First-principles data

When BiCdSe2I [C2/m] is calculated with r2SCAN+rVV10, the cV(298 K) is 0.201 J/(g K).